With r²SCAN with HSE06 band edges, we obtain for aluminum substituting for silicon in clinopyroxene CaMgSi2O6 (growth conditions most conducive to defect formation) a formation energy E_f of the defect with charge +2 for a Fermi level at the top of the valence band of 0.84 eV, a formation energy E_f of the defect with charge 0 for a Fermi level at the top of the valence band of 1.96 eV and a formation energy E_f of the defect with charge -1 for a Fermi level at the top of the valence band of 3.48 eV.
Calculations on Sn2ZrS4Se2 (space group P3m1) with vdW-DF-cx yield a calculated band gap of 0.5 eV.
With PBEsol with spin–orbit coupling, we obtain for Sc3PtZn2 (space group P-3m1) an a-axis resistivity at 300 K of 49 μΩ-cm and a ρ (I ∥ c) at 300 K of 74 μΩ-cm.
Calculations on La8Rh5Ir (space group I-4) with r2SCAN meta-GGA yield a compression modulus of 62 GPa.
With DFT (PBEsol), we obtain for a neutral nickel-on-silver antisite defect (site 1 of 2) in Ag3Ni3TeO8 (space group C2/m) (periodic cell with 30 atoms) (remark: doubtful) a density of states N(E) averaged over approximately E_F ± 0.4 eV of 0.329 states/eV per atom, a net spin magnetic moment per cell of 9 Bohr magnetons and a maximum spin magnetic moment on a single atom of 1.350 Bohr magnetons.
Calculations on Bi12TiO20 (space group I23) with r2SCAN meta-GGA yield a compression modulus of 61 GPa.
With r2SCAN meta-GGA, we obtain for CsGa7 (space group R-3m) a NN Ga–Ga separation of 2.53 Å and a minimum cesium–gallium bond distance d_min of 3.78 Å.
Calculations on Mn5GeBr12 (space group C2/m) with r²SCAN+U+rVV10 yield a distance to the convex hull of 3 meV atom⁻¹ and a crystallographic density D_x of 4.41 g/cm^3.
Calculations on Rb2LiInH6 (space group Fm-3m) with r2SCAN meta-GGA yield a minimum indium–hydrogen bond distance d_min of 1.98 Å, a minimum lithium–hydrogen bond distance d_min of 2.19 Å and a minimum rubidium–hydrogen bond distance d_min of 2.95 Å.
With r2SCAN meta-GGA, we obtain for Ti3Pd2Cu2As4 (space group Pm) a plasma energy ħω_p of 1.67 eV, a v_F,rms of 1.94 ×10⁵ m/s, a ρλ of 36.6 ×10⁻¹⁶ Ω m², a min. plasma freq. of 1.38 eV, a maximum plasma energy ħω_p of 1.98 eV and a ρλ product along the best axis of 27.0 ×10⁻¹⁶ Ω m².
Calculations on CrTiWN3 (space group P3m1) with HSE06 hybrid DFT yield a lowest zone-centre optic mode frequency (negative when imaginary) of 156.0 cm⁻¹.
Calculations on the neutral yttrium vacancy in Y3Ru4Si12 (space group Cmce) (4a position, fractional coordinates 0, 0, 0, yttrium-rich environment) with r2SCAN meta-GGA yield a formation enthalpy of 3.1 eV.